Computed values

compound & symmetry & case & method & remark & result \\
\hline
Cu2MgSiS4 & Pmn21, no. 31 & Si vacancy (V_{Si}) & r2SCAN with HSE06 band edges & - & relaxation energy (hole capture at charge -2) 0.11 eV; emission width at 300 K (hole capture at charge -2) 0.18 eV \\
Ag2MgGeS4 & I-4, no. 82 & antisite Ag on the Mg sublattice (Ag_{Mg}) & r2SCAN with HSE06 band edges & further charges may be stable & relaxation energy (electron capture at charge 0) 0.14 eV; emission width at 300 K (electron capture at charge 0) 0.20 eV \\
IrPTe & Pbca & Ir vacancy & r2SCAN with HSE06 band edges & further charges may be stable & relaxation energy (hole capture at charge -1) 0.11 eV; mean phonon energy (hole capture at charge -1) 29 meV; lower bound on the Huang Rhys factor (hole capture at charge -1) 3.7 \\